1. PdCuSn (space group I4/mmm, #139): r2SCAN meta-GGA lattice parameter a 3.855 angstrom, lattice parameter c 13.42 angstrom, mass per unit volume 9.616 g/cc, mean nearest-neighbour (NN) spacing 2.655 angstrom, shortest interatomic contact 2.612 angstrom